Calculated properties

Bi4SiSe7 (space group P-3m1) | r²SCAN + spin-orbit coupling (remark: The undoped crystal's own electrons and holes change the coefficient by 10 μV/K or more up to 10¹⁹ per cm³ at 300 K, up to 10²⁰ at 600 K and up to 10²¹ at 900 K, and the second set's often at heavier doping and lower temperature too. Those values, of which some even have their sign reversed, hang on the gap, and on giving electrons and holes the same relaxation time. r2SCAN usually makes a gap too narrow. HSE06 gives these bands a gap of 0.22 eV) | undoped carriers of each sign (300 K): 1.1e+18 per cm³ | undoped carriers of each sign (600 K): 1.4e+19 per cm³ | undoped carriers of each sign (900 K): 4.6e+19 per cm³
D022 niobium trialuminide | r²SCAN + spin-orbit coupling (remark: The undoped crystal's own electrons and holes change the coefficient by 10 μV/K or more up to 10²¹ per cm³ at 300 K, up to 10²¹ at 600 K and up to 10²¹ at 900 K, and the second set's often at heavier doping and lower temperature too. Those values hang on the overlap, and on giving electrons and holes the same relaxation time. HSE06 gives these bands no gap) | undoped carriers of each sign (300 K): 3.4e+20 per cm³ | undoped carriers of each sign (600 K): 4.1e+20 per cm³ | undoped carriers of each sign (900 K): 4.9e+20 per cm³
RbAg3S2 (space group C2/m) | r²SCAN + spin-orbit coupling (remark: The undoped crystal's own electrons and holes change the coefficient by 10 μV/K or more up to 10¹⁸ per cm³ at 600 K and up to 10¹⁹ at 900 K, and the second set's often at heavier doping and lower temperature too. Those values, of which some even have their sign reversed, hang on the gap, and on giving electrons and holes the same relaxation time. r2SCAN usually makes a gap too narrow. HSE06 gives these bands a gap of 1.15 eV) | undoped carriers of each sign (300 K): 1.9e+14 per cm³ | undoped carriers of each sign (600 K): 1.7e+17 per cm³ | undoped carriers of each sign (900 K): 2.2e+18 per cm³
arsenopyrite-type FeAsSe | r²SCAN + spin-orbit coupling (remark: The undoped crystal's own electrons and holes change the coefficient by 10 μV/K or more up to 10¹⁹ per cm³ at 600 K and up to 10²⁰ at 900 K, and the second set's often at heavier doping and lower temperature too. Those values, of which some even have their sign reversed, hang on the gap, and on giving electrons and holes the same relaxation time. r2SCAN usually makes a gap too narrow) | undoped carriers of each sign (300 K): 3.2e+15 per cm³ | undoped carriers of each sign (600 K): 2.6e+18 per cm³ | undoped carriers of each sign (900 K): 3.4e+19 per cm³